## Hf$_3$ZrZnGa$_{11}$ [No. 99]
DFT-r2SCAN results
E$_{hull}$: 13 meV per atom
atomization energy per atom: 4.02 eV atom⁻¹
N(E$_F$): 0.22 per eV per atom
unenhanced Sommerfeld coefficient γ: 8.5 mJ/(mol K²)
calculated density: 9.06 g cm⁻³
formation energy per atom including spin-orbit coupling: -0.428 eV atom⁻¹

## Ca$_3$RhIn$_3$Sn$_2$ [No. 189]
DFT-r2SCAN results
E$_{hull}$: 30 meV per atom
atomization energy per atom: 3.46 eV atom⁻¹
N(E$_F$): 0.63 per eV per atom
unenhanced Sommerfeld coefficient γ: 13.32 mJ/(mol K²)
calculated density: 5.92 g cm⁻³
formation energy per atom including spin-orbit coupling: -0.637 eV atom⁻¹

## LaPt2Zn5 [Immm]
DFT-r2SCAN results
E$_{hull}$: 62 meV per atom
atomization energy per atom: 3.43 eV atom⁻¹
N(E$_F$): 0.41 per eV per atom
unenhanced Sommerfeld coefficient γ: 7.76 mJ/(mol K²)
calculated density: 9.86 g cm⁻³
formation energy per atom including spin-orbit coupling: -0.590 eV atom⁻¹

## Sn$_3$S$_4$ [No. 166]
r2SCAN+rVV10 results
E$_{hull}$: 97 meV per atom
atomization energy per atom: 3.67 eV atom⁻¹
N(E$_F$): 0.28 per eV per atom
unenhanced Sommerfeld coefficient γ: 4.62 mJ/(mol K²)
calculated density: 4.89 g cm⁻³
formation energy per atom including spin-orbit coupling: -0.417 eV atom⁻¹

## Mg$_4$ZnGa [No. 123]
DFT-r2SCAN results
E$_{hull}$: 67 meV per atom
atomization energy per atom: 1.92 eV atom⁻¹
N(E$_F$): 0.31 per eV per atom
unenhanced Sommerfeld coefficient γ: 4.32 mJ/(mol K²)
calculated density: 3.28 g cm⁻³

## Y4SbTe2S [P2/m]
r2SCAN+rVV10 results
E$_{hull}$: 55 meV per atom
atomization energy per atom: 5.23 eV atom⁻¹
N(E$_F$): 0.41 per eV per atom
unenhanced Sommerfeld coefficient γ: 7.76 mJ/(mol K²)
calculated density: 5.85 g cm⁻³
formation energy per atom including spin-orbit coupling: -1.695 eV atom⁻¹

## SrMgAg$_4$In$_2$ [No. 166]
DFT-r2SCAN results
E$_{hull}$: 83 meV per atom
atomization energy per atom: 2.69 eV atom⁻¹
N(E$_F$): 0.35 per eV per atom
unenhanced Sommerfeld coefficient γ: 6.64 mJ/(mol K²)
calculated density: 7.20 g cm⁻³

## MgCrAu$_{14}$ [No. 123]
DFT-r2SCAN results
E$_{hull}$: 11 meV per atom
atomization energy per atom: 3.44 eV atom⁻¹
N(E$_F$): 0.30 per eV per atom
unenhanced Sommerfeld coefficient γ: 11.4 mJ/(mol K²)
calculated density: 16.95 g cm⁻³
formation energy per atom including spin-orbit coupling: -0.123 eV atom⁻¹

## Ca$_2$In$_4$Sn$_3$ [No. 12]
DFT-r2SCAN results
E$_{hull}$: 109 meV per atom
atomization energy per atom: 2.90 eV atom⁻¹
N(E$_F$): 0.51 per eV per atom
unenhanced Sommerfeld coefficient γ: 10.80 mJ/(mol K²)
calculated density: 6.14 g cm⁻³
formation energy per atom including spin-orbit coupling: -0.288 eV atom⁻¹

## ScNi$_4$Cd [No. 216]
DFT-r2SCAN results
E$_{hull}$: 0.0 meV per atom
atomization energy per atom: 4.30 eV atom⁻¹
N(E$_F$): 0.62 per eV per atom
unenhanced Sommerfeld coefficient γ: 8.82 mJ/(mol K²)
calculated density: 8.23 g cm⁻³

## LaAgAl6 [P4/mmm]
DFT-r2SCAN results
E$_{hull}$: 31 meV per atom
atomization energy per atom: 3.81 eV atom⁻¹
N(E$_F$): 0.25 per eV per atom
unenhanced Sommerfeld coefficient γ: 4.80 mJ/(mol K²)
calculated density: 4.17 g cm⁻³

## Sc$_8$Zr$_2$In [No. 12]
DFT-r2SCAN results
E$_{hull}$: 59 meV per atom
atomization energy per atom: 4.27 eV atom⁻¹
N(E$_F$): 1.18 per eV per atom
unenhanced Sommerfeld coefficient γ: 30.5 mJ/(mol K²)
calculated density: 4.13 g cm⁻³

## titanium(II) sulfide (TiS) [No. 194]
DFT-r2SCAN results
E$_{hull}$: 65 meV per atom
atomization energy per atom: 5.40 eV atom⁻¹
N(E$_F$): 0.71 per eV per atom
unenhanced Sommerfeld coefficient γ: 3.32 mJ/(mol K²)
calculated density: 4.48 g cm⁻³
observed: density = 4.46 g/cm³

## Zr$_2$MoPd [No. 123]
DFT-r2SCAN results
E$_{hull}$: 66 meV per atom
atomization energy per atom: 5.62 eV atom⁻¹
N(E$_F$): 0.82 per eV per atom
unenhanced Sommerfeld coefficient γ: 7.68 mJ/(mol K²)
calculated density: 8.68 g cm⁻³

## Ca$_2$MgAl [No. 123]
DFT-r2SCAN results
E$_{hull}$: 51 meV per atom
atomization energy per atom: 2.52 eV atom⁻¹
N(E$_F$): 0.58 per eV per atom
unenhanced Sommerfeld coefficient γ: 5.48 mJ/(mol K²)
calculated density: 1.93 g cm⁻³

## SrRhAs2 [Cmcm]
DFT-r2SCAN results
E$_{hull}$: 38 meV per atom
atomization energy per atom: 4.15 eV atom⁻¹
N(E$_F$): 0.54 per eV per atom
unenhanced Sommerfeld coefficient γ: 5.08 mJ/(mol K²)
calculated density: 6.63 g cm⁻³

## Zr$_4$C$_2$BiAs [No. 187]
DFT-r2SCAN results
E$_{hull}$: 37 meV per atom
atomization energy per atom: 6.35 eV atom⁻¹
N(E$_F$): 0.48 per eV per atom
unenhanced Sommerfeld coefficient γ: 8.96 mJ/(mol K²)
calculated density: 7.92 g cm⁻³
formation energy per atom including spin-orbit coupling: -0.946 eV atom⁻¹

## Ba$_{10}$SrCa$_6$ [No. 12]
DFT-r2SCAN results
E$_{hull}$: 51 meV per atom
atomization energy per atom: 2.00 eV atom⁻¹
N(E$_F$): 0.98 per eV per atom
unenhanced Sommerfeld coefficient γ: 39.3 mJ/(mol K²)
calculated density: 2.84 g cm⁻³

## CaPd5B2 [Immm]
DFT-r2SCAN results
E$_{hull}$: 106 meV per atom
atomization energy per atom: 4.77 eV atom⁻¹
N(E$_F$): 0.19 per eV per atom
unenhanced Sommerfeld coefficient γ: 3.60 mJ/(mol K²)
calculated density: 8.56 g cm⁻³

## Y$_2$NbMnSi$_2$ [No. 115]
DFT-r2SCAN results
E$_{hull}$: 58 meV per atom
atomization energy per atom: 5.18 eV atom⁻¹
N(E$_F$): 0.46 per eV per atom
unenhanced Sommerfeld coefficient γ: 6.48 mJ/(mol K²)
calculated density: 5.27 g cm⁻³

## BaAgO$_2$ [No. 123]
DFT-r2SCAN results
E$_{hull}$: 0.0 meV per atom
atomization energy per atom: 4.27 eV atom⁻¹
N(E$_F$): 0.15 per eV per atom
unenhanced Sommerfeld coefficient γ: 1.40 mJ/(mol K²)
calculated density: 6.87 g cm⁻³

## Ti$_2$RhPdAl$_2$ [No. 187]
DFT-r2SCAN results
E$_{hull}$: 41 meV per atom
atomization energy per atom: 5.11 eV atom⁻¹
N(E$_F$): 0.57 per eV per atom
unenhanced Sommerfeld coefficient γ: 8.10 mJ/(mol K²)
calculated density: 6.66 g cm⁻³

## SrNiCuGa [No. 160]
DFT-r2SCAN results
E$_{hull}$: 4 meV per atom
atomization energy per atom: 3.61 eV atom⁻¹
N(E$_F$): 0.49 per eV per atom
unenhanced Sommerfeld coefficient γ: 4.64 mJ/(mol K²)
calculated density: 5.80 g cm⁻³

## Na$_2$HgPb [No. 216]
DFT-r2SCAN results
E$_{hull}$: 18 meV per atom
atomization energy per atom: 1.61 eV atom⁻¹
N(E$_F$): 0.14 per eV per atom
unenhanced Sommerfeld coefficient γ: 1.32 mJ/(mol K²)
calculated density: 7.54 g cm⁻³
formation energy per atom including spin-orbit coupling: -0.295 eV atom⁻¹

## In$_3$Bi [No. 123]
r2SCAN+rVV10 results
E$_{hull}$: 60 meV per atom
atomization energy per atom: 2.58 eV atom⁻¹
N(E$_F$): 0.51 per eV per atom
unenhanced Sommerfeld coefficient γ: 4.84 mJ/(mol K²)
calculated density: 8.30 g cm⁻³
formation energy per atom including spin-orbit coupling: 0.036 eV atom⁻¹

## Cu$_3$Nb(PO$_4$)$_4$ [No. 6]
DFT-r2SCAN results
E$_{hull}$: 79 meV per atom
atomization energy per atom: 5.17 eV atom⁻¹
N(E$_F$): 0.07 per eV per atom
unenhanced Sommerfeld coefficient γ: 4.1 mJ/(mol K²)
calculated density: 3.94 g cm⁻³

## Mg$_2$Ir$_3$Zn [No. 194]
DFT-r2SCAN results
E$_{hull}$: 94 meV per atom
atomization energy per atom: 4.65 eV atom⁻¹
N(E$_F$): 0.64 per eV per atom
unenhanced Sommerfeld coefficient γ: 9.06 mJ/(mol K²)
calculated density: 11.96 g cm⁻³
formation energy per atom including spin-orbit coupling: -0.292 eV atom⁻¹

## Ba16Pt3Au5 [Cm]
DFT-r2SCAN results
E$_{hull}$: 0.0 meV per atom
atomization energy per atom: 3.41 eV atom⁻¹
N(E$_F$): 0.54 per eV per atom
unenhanced Sommerfeld coefficient γ: 30.5 mJ/(mol K²)
calculated density: 5.44 g cm⁻³
formation energy per atom including spin-orbit coupling: -0.611 eV atom⁻¹

## Ta$_2$Nb$_4$Au$_3$C$_3$ [No. 15]
DFT-r2SCAN results
E$_{hull}$: 17 meV per atom
atomization energy per atom: 6.71 eV atom⁻¹
N(E$_F$): 0.50 per eV per atom
unenhanced Sommerfeld coefficient γ: 14.0 mJ/(mol K²)
calculated density: 12.64 g cm⁻³
formation energy per atom including spin-orbit coupling: -0.493 eV atom⁻¹

## Sc$_2$ZrZn$_5$ [No. 139]
DFT-r2SCAN results
E$_{hull}$: 76 meV per atom
atomization energy per atom: 2.96 eV atom⁻¹
N(E$_F$): 0.51 per eV per atom
unenhanced Sommerfeld coefficient γ: 9.52 mJ/(mol K²)
calculated density: 6.17 g cm⁻³

## ScCu$_2$Si$_3$ [No. 12]
DFT-r2SCAN results
E$_{hull}$: 89 meV per atom
atomization energy per atom: 4.65 eV atom⁻¹
N(E$_F$): 0.22 per eV per atom
unenhanced Sommerfeld coefficient γ: 3.12 mJ/(mol K²)
calculated density: 4.77 g cm⁻³

## Zr$_2$Ti$_2$Zn [No. 15]
DFT-r2SCAN results
E$_{hull}$: 54 meV per atom
atomization energy per atom: 4.52 eV atom⁻¹
N(E$_F$): 0.93 per eV per atom
unenhanced Sommerfeld coefficient γ: 10.95 mJ/(mol K²)
calculated density: 6.04 g cm⁻³